| Formula | Symmetry | Case | Theory | Remark | Result |
|---|---|---|---|---|---|
| ordered Bi₂Zr₀.₇₅Ti₁.₂₅O₇ | P1 | - | r2SCANh | - | static relative permittivity 53.2 |
| FrCeCuTe₃ | Cmcm | - | r2SCAN+rVV10 | - | centroid of the occupied Te 5s PDOS (E_VBM = 0) -10.40 eV; 5p-projected electron count per Te site in the occupied bands 4.6; centroid of the occupied Te 5p PDOS (E_VBM = 0) -1.88 eV |
| K₆Tl₂Sb₃ | C2/c | - | r2SCAN+rVV10 shifted to the HSE06 gap | - | refractive index at 589 nm normal to the ab plane 3.17; refractive index na at 589 nm 3.37; n (E ∥ b, λ = 589 nm) 4.39 |
| Sr₂YFeO₆ | Fm3̄m | - | HSEsol | not the ground state | electron band mass 0.93 m_e |
| BiSc(BO₃)₂ | R3̄ | - | r2SCAN + spin-orbit coupling | - | spin splitting of the valence band 0.00 meV; valence-band spin-splitting coefficient α 0.00 eV Å; spin-orbit-induced spin splitting in the conduction band 0.00 meV; spin-splitting parameter α of the conduction band 0.00 eV Å |
| CaMnF₅ | C2/c | - | r2SCAN+U | - | largest on-site spin moment (sphere-integrated) 3.25 μ_B; average spin splitting within 1 eV below the valence band maximum 0.004 eV; mean spin splitting ⟨ΔEs⟩ of the empty bands (lowest 1 eV) 0.004 eV |
| LaScHfO₅ | C2/m | - | r²SCAN | - | calculated density 6.76 g/cm3; atomization energy per atom 7.36 eV atom⁻¹ |
| Pd₈Sb | I4/mmm | - | r²SCAN | - | unscreened free-carrier plasma energy ħω_p 4.92 eV; unscreened plasma energy (minimum over polarisation directions) 4.83 eV; plasmonic quality factor −ε1/ε2 at 633 nm 0.63; solar-weighted absorptance of an optically thick sample 30 %; daylight transmission at 10 nm thickness 25 %; width of the hyperbolic region 0.00 eV |
| Sc₈GaTe₃ | Pm | - | r²SCAN | - | magnetisation μ0M 0.012 T; P(EF) 2 % |
| ScPd2Cu | I4/mmm | - | rev-vdW-DF2 | - | volume per atom 15.2 Å³/atom |
| Tl₄PuCl₇ | C2/m | - | r2SCAN+rVV10 | - | net magnetic moment μ 0.00 μ_B/atom |
| La₂MnRh₃Ge₄ | P4̄m2 | - | r²SCAN | - | bulk modulus 116 GPa |
| chalcopyrite magnesium silicon arsenide | - | - | r²SCAN | without LO-TO splitting | ω_max(Γ) 392 cm⁻¹ |
| ZrFeIr | Imma | - | r²SCAN | metallic, and in good metals electrons carry most of the heat | ratio of bulk modulus to shear modulus 2.18; longitudinal sound velocity 5.19 km s⁻¹; shear wave velocity 2.77 km s⁻¹; average elastic wave velocity vm 3.09 km s⁻¹; TD 367 K; minimum phonon thermal conductivity 0.95 W/mK |
| EuCd2I6 | R-3m | - | HSE | - | computed bandgap energy 2.15 eV |
| CO2-III | Cmce | at 2 GPa | rVV10 | - | electron band mass 0.74 m_e |